Calculated properties

r2SCAN+rVV10 gives Zn2Si2AsP3 (C2, #5) (remark: the crystal is unstable) an energy to give off solid Zn of 0.70 eV per Zn atom.